Calculated properties

| formula | space group | method | conduction-band DOS effective mass from HSE06 [m_0] |
|---|---|---|---|
| β-gallium oxyhydroxide | No. 31 | HSE06 with spin-orbit coupling where it matters, at 300 K | 0.32 |
| MgCd2O3 | No. 36 | HSE06 with spin-orbit coupling where it matters, at 300 K | 0.27 |